Calculations on orthorhombic YNi2Ga2 in #70 with BEEF-vdW yield a unit cell volume of 688.0 Å³ and a number of atoms in the cell of 40.
With r2SCAN+rVV10, we obtain for Cs2AgSbCl6 double perovskite in #225 a unit cell volume (40 atoms) of 1196 Å³.
Calculations on hexagonal GdCo3B2 in #191 with PBEsol yield a unit cell volume (Z = 1) of 63.54 Å³.
With MACE-MPA-0 (machine-learned potential), we obtain for Ni8SnAs2 in P-1 a unit cell volume of 138.4 Å³ and a number of atoms in the cell of 11.
Calculations on Mn2AuPd in Pmmm with PBE yield a unit cell volume of 60.99 Å³ and a number of atoms in the cell of 4.
Calculations on tetragonal ordered In0.75Ga0.25N in #121 with r2SCAN yield a unit cell volume (16 atoms) of 230.9 Å³ and a volume per atom of 14.43 Å³.
With rev-vdW-DF2, we obtain for monoclinic TiNbVSi6 in #3 a unit cell volume of 125.5 Å³ and a number of formula units Z of 1.
With PBEsol, we obtain for tetragonal MoRu2Ni2 in #107 a unit cell volume of 125.9 Å³ and a number of formula units Z of 2.
With r2SCAN, we obtain for orthorhombic Hf3NiN in #63 a unit cell volume of 309.4 Å³ and a number of atoms in the cell of 20.
Calculations on cubic MoW3O12 in #229 with PBE yield a unit cell volume of 447.3 Å³ and a number of formula units Z of 2.
Calculations on monoclinic ordered In1.5Al0.5NP in #8 with MACE-MPA-0 (machine-learned potential) yield a unit cell volume of 299.0 Å³, a number of atoms in the cell of 16 and a volume per atom of 18.69 Å³.
With HSE06, we obtain for In2Al2NSb3 in P-4m2 a unit cell volume of 210.9 Å³, a number of atoms in the cell of 8 and a volume per atom of 26.36 Å³.
Calculations on triclinic Pt3P4 in #1 with r2SCAN+rVV10 yield a unit cell volume of 1098 Å³, a number of atoms in the cell of 70 and a volume per atom of 15.68 Å³.
Calculations on Cs2SnGeI6 in P4/m with MACE-MPA-0 (machine-learned potential) yield a unit cell volume of 463.9 Å³ and a number of atoms in the cell of 10.
With PBEsol, we obtain for orthorhombic ordered GeS0.25Se0.75 in #74 a unit cell volume (32 atoms) of 664.8 Å³.
Calculations on monoclinic Ta2Nb5Mo4 in #12 with r2SCAN yield a unit cell volume of 374.4 Å³ and a number of formula units Z of 2.